r2SCAN+U gives Rb2Ni2F9 [Pm-3m] a unit cell volume of 418.3 Å³ and a number of atoms in the cell of 26.